Simulation summary

Task: estimate the PET-OMAD-S+D3(BJ) (machine-learned potential) result for trigonal tellurium (remark: doubtful: this method may have relaxed the cell to another structure than the given one).
Answer: cell volume 89.17 Å³ and number of atoms in the cell 3

Q: What does MACE-MPA-0+D3(BJ) (machine-learned potential) give for WMoS<sub>4</sub> (P-6m2, No. 187)?
A: The unit-cell volume is 107.2 Å³ and the number of formula units Z is 1.